Simulation summary

[r2SCAN+rVV10] monoclinic Rb4Zr3Te16 (C2/c): nearest neighbours (Te–Te) = 2.78 Å, nearest neighbours (Zr–Te) = 2.91 Å, nearest neighbours (Rb–Te) = 3.61 Å
[r²SCAN] EuGaAl3 (I4mm): nearest neighbours (Ga–Al) = 2.50 Å, nearest neighbours (Eu–Ga) = 3.28 Å
[r²SCAN] orthorhombic V5CrMn6 (Immm): nearest neighbours (V–Mn) = 2.58 Å, nearest neighbours (Cr–Mn) = 2.61 Å
[r2SCAN+rVV10] Cs2NaHgCl5 (Cmc21): nearest neighbours (Hg–Cl) = 2.48 Å, nearest neighbours (Na–Cl) = 2.58 Å, nearest neighbours (Cs–Cl) = 3.37 Å
[r²SCAN] cubic Y12Ru6Sn (Im-3): nearest neighbours (Ru–Ru) = 2.40 Å, nearest neighbours (Y–Ru) = 2.70 Å, nearest neighbours (Y–Sn) = 3.51 Å
[r2SCAN+U] cubic Ba2UMoO6 (Fm-3m): nearest neighbours (Mo–O) = 2.12 Å, nearest neighbours (U–O) = 2.14 Å, nearest neighbours (Ba–O) = 3.01 Å
[r²SCAN] rhombohedral TlAg2AlF6 (R-3): nearest neighbours (Al–F) = 1.81 Å, nearest neighbours (Ag–F) = 2.34 Å, nearest neighbours (Tl–F) = 2.71 Å
[r2SCAN+rVV10] KNpGeBr6 (P-31c): nearest neighbours (Ge–Br) = 2.81 Å, nearest neighbours (Np–Br) = 2.89 Å, nearest neighbours (K–Br) = 3.23 Å
[r²SCAN] orthorhombic Pt2GaAl3 (Pmc21): nearest neighbours (Pt–Al) = 2.51 Å, nearest neighbours (Pt–Ga) = 2.73 Å
[r2SCAN+rVV10] KLiYCl5 (C2/c): nearest neighbours (Li–Cl) = 2.33 Å, nearest neighbours (Y–Cl) = 2.63 Å, nearest neighbours (K–Cl) = 3.07 Å
[r²SCAN] hexagonal MoNiCu (P-6m2): nearest neighbours (Ni–Cu) = 2.38 Å, nearest neighbours (Mo–Mo) = 2.51 Å
[r²SCAN] tetragonal MgVNi14 (P4/mmm): nearest neighbours (Ni–Ni) = 2.44 Å, nearest neighbours (Mg–Ni) = 2.49 Å, nearest neighbours (V–Ni) = 2.49 Å